We ran r2SCAN meta-GGA on Pb4IF7 (Cmcm) and found that its electron effective mass along a is 0.56 m_0, its me*[010] is 0.60 m_0 and its electron effective mass me* along the c direction is 0.82 m_0. We ran r2SCAN meta-GGA on the Mössbauer signal from 193Ir nuclei in Ti2Ir9Zn (P4/mmm) and found that its ⟨δ⟩ relative to Ir metal is 0.51 mm/s. When KTc3As2 (C2/m) is calculated with r2SCAN meta-GGA, the bulk modulus K is 64 GPa. We ran r2SCAN meta-GGA on Ca3Mg5 (Cmmm) and found that its width of the hyperbolic region is 0.00 eV and its ⟨ε2^inter⟩ (800–2500 nm) is 24. When a sulfur vacancy in Cu2MgSiSe3S (Cm) is calculated with r2SCAN with HSE06 band edges, the 300 K emission peak width (FWHM) for capture of a CBM electron by the +2 charge state is 0.27 eV. When K5Te3 (I4/m) is calculated with r2SCAN with spin–orbit coupling (remark: The undoped crystal's own electrons and holes change the coefficient by 10 μV/K or more up to 10¹⁹ per cm³ at 300 K, up to 10²¹ at 600 K and up to 10²¹ at 900 K, and the second set's often at heavier doping and lower temperature too. Those values, of which some even have their sign reversed, hang on the gap, and on giving electrons and holes the same relaxation time. r2SCAN usually makes a gap too narrow. HSE06 gives these bands a gap of 0.75 eV; The holes are so heavy that they may hop rather than move in bands, which the calculation assumes), the intrinsic Seebeck coefficient at 300 K with DOS scattering is -650 μV K⁻¹, the intrinsic Seebeck coefficient at 600 K with DOS scattering is -358 μV K⁻¹ and the intrinsic Seebeck coefficient at 900 K with DOS scattering is -256 μV K⁻¹. We ran r2SCAN meta-GGA on KEr2CuSe4 (Cmcm) and found that its K/μ is 1.71, its speed of longitudinal sound waves is 3.81 km s⁻¹, its sound velocity vT (shear mode) is 2.18 km s⁻¹, its Debye velocity is 2.42 km s⁻¹, its Debye temp. is 247 K and its minimum lattice thermal conductivity is 0.53 W m-1 K-1. We ran HSE06 hybrid DFT on FeSO3 (Pnma) and found that its magnitude of the largest Fe magnetic moment within atomic spheres is 3.49 Bohr magnetons. We ran r2SCAN meta-GGA on ZrRh4Zn2In (P4/mmm) and found that its interband contribution to ε2 at 0.5 eV is 24, its interband contribution to ε2 at 0.75 eV is 25, its interband contribution to ε2 at 1 eV is 24, its interband contribution to ε2 at 1.25 eV is 27, its interband contribution to ε2 at 1.5 eV is 23 and its interband contribution to ε2 at 2 eV is 22. We ran r2SCAN+rVV10 on Ba2Mo3O10 (C2/m) and found that its shear modulus μ is 61 GPa and its modulus of elasticity is 156 GPa. We ran HSE06 hybrid DFT on Ra3PoSe2 (P-3m1) and found that its calculated E_gap is 2.34 eV. We ran r2SCAN+U on Li5Ni3Ti2O10 (P-1) and found that its calculated E_gap is 0.71 eV. We ran r2SCAN+rVV10 on I41/amd Sn(101) on P63/mmc AgCoO2(0001) and found that its shortest nearest-neighbor distance across the interface is 2.10 Å and its interfacial dipole shift is -0.0931 eV. We ran r2SCAN+rVV10 on TlGaBr4 (P2_1/c) and found that its mh* (3° from a*) is 3.1 m_0, its m* of holes at 3° from the c-axis is 4.4 m_0 and its hole mass along the b-axis is 4.5 m_0. We ran r2SCAN meta-GGA on CsLi2(OH)3 (P2_1/m) and found that its static εr is 7.9. When RbIn2ClBr2 (I4/mmm) is calculated with r2SCAN meta-GGA, the min. optical phonon freq. at Γ (imag. as negative) is 10.50 cm⁻¹, the average ε∞ is 4.383 and the n∞ (orientational average) is 2.094. We ran r2SCAN+rVV10 on K2AgSnBr6 (I4/m) and found that its Ag 4d contribution to N(EF) in states per eV per Ag atom is 0.11, its Sn 5s contribution to N(EF) in states per eV per Sn atom is 0.51, its Sn 5p contribution to N(EF) in states per eV per Sn atom is 0.027 and its Br 4p contribution to N(EF) in states per eV per Br atom is 0.16. When Sc2Mg2Rh (I4/mmm) is calculated with r2SCAN meta-GGA, the Sc–Rh nearest-neighbor distance is 2.78 Å and the shortest Mg–Mg bond length is 3.10 Å. When Zr3NbN3 (Cmcm) is calculated with r2SCAN meta-GGA, the Zr 4d contribution to N(EF) in states per eV per Zr atom is 0.55, the Nb 4d contribution to N(EF) in states per eV per Nb atom is 1.19 and the N 2p contribution to N(EF) in states per eV per N atom is 0.13. We ran PET-OMAD-S (machine-learned potential) on LiYRhSb (F-43m) and found that its polycrystalline shear modulus in the Voigt-Reuss-Hill approximation is 45.73 GPa, its Young's modulus E in the Hill approximation is 119.1 GPa, its C11 is 140.9 GPa, its C12 is 79.64 GPa, its C44 is 59.82 GPa and its ν (Hill average) is 0.302. When Y3ScAl4 (P4/mmm) is calculated with r2SCAN meta-GGA, the shear modulus μ is 41.4 GPa, the modulus of elasticity is 104 GPa, the Poisson ratio is 0.25, the density is 3.90 g cm⁻³, the inverse volume compressibility is 69.1 GPa and the universal elastic anisotropy index is 3.3. When ordered Cd0.25Zn0.75O (Pmn2_1) is calculated with r2SCAN meta-GGA (remark: signs depend on the cell's orientation), the electrooptic constant r33 is -5.56 pm/V, the electrooptic constant r23 is 3.23 pm/V, the electrooptic constant r13 is 3.22 pm/V, the electrooptic constant r42 is 3.02 pm/V and the electrooptic constant r51 is 2.94 pm/V. When Sc4SnGe2 (I-42d) is calculated with HSE06 hybrid DFT, the calculated E_gap is 0.00 eV. We ran r2SCAN+U on Ce4AmO9 (Imm2) and found that its average Bader charge of Ce is 2.36 e, its average Bader charge of Am is 2.03 e and its average Bader charge of O is -1.27 e. When V2Rh3Pd (Cmmm) is calculated with r2SCAN meta-GGA, the stiffness coefficient c11 is 337 GPa, the stiffness coefficient c12 is 184 GPa, the stiffness coefficient c13 is 193 GPa, the stiffness coefficient c22 is 359 GPa, the stiffness coefficient c23 is 184 GPa and the stiffness coefficient c33 is 356 GPa. When the (010) surface plane of La2Au5Al8Si2 (Cmmm) (top layer La, then Si and, on the other side, top layer Au, then 2 Al, Au, 2 Al, Au and 2 Al) is calculated with r2SCAN meta-GGA, the γ_avg is 1.40 J/m2 and the mean direction-averaged surface stress (tensile positive) is 0.7 N/m. We ran r2SCAN meta-GGA on ordered Hg0.5Zn0.5Se (Pna2_1) (temperature: 300) and found that its largest principal value of the r2SCAN BTE lattice thermal conductivity tensor at 300 K is 0.86 W m-1 K-1, its isotopically pure average lattice thermal conductivity at 300 K (r2SCAN, BTE) is 0.80 W m-1 K-1, its r2SCAN BTE 4ph share of heat-carrying phonon scattering at T = 300 K is 26.0 %, its phonon MFP at 50% of cumulative κL at 300 K from the Boltzmann transport equation with r2SCAN is 24.0 nm, its phononic thermal conductivity κph parallel to the crystallographic a axis at 300 K from the BTE at the r2SCAN level is 0.75 W m-1 K-1 and its r2SCAN lattice thermal conductivity κL in the b direction at 300 K from the phonon Boltzmann equation is 0.86 W m-1 K-1. We ran r2SCAN shifted to the HSE06 gap on SrZnUO5 (C2/c) and found that its direct optical absorption onset E_onset at 1 μm⁻¹ is 4.18 eV, its calculated onset energy in excess of the band gap Eg is 0.48 eV, its direct optical absorption onset E_onset at 10 μm⁻¹ is 4.71 eV, its α_dir(589 nm) is 0.00 per μm and its limiting efficiency of a 0.5-micrometre-thick solar cell based on the direct absorption spectrum is 0.0 %. We ran LAK on Mg4SSe2Te (I-42m) (remark: doubtful: it includes the strain energy of another functional's geometry) and found that its ΔEf is -1.36 eV atom⁻¹. When Sr2Pd4Sn3Sb (P-4m2) is calculated with r2SCAN meta-GGA, the interband contribution to ε2 at 0.5 eV is 49, the interband contribution to ε2 at 0.75 eV is 43, the interband contribution to ε2 at 1 eV is 45, the interband contribution to ε2 at 1.25 eV is 29, the interband contribution to ε2 at 1.5 eV is 16 and the interband contribution to ε2 at 2 eV is 9.0. We ran r2SCAN+rVV10 on GaV4Te8 (F-43m) and found that its Js is 0.24 T and its spin polarization P at the Fermi energy is 66 %. We ran rev-vdW-DF2 on CuAgAl10 (C2/m) and found that its calculated E_gap is 0.00 eV.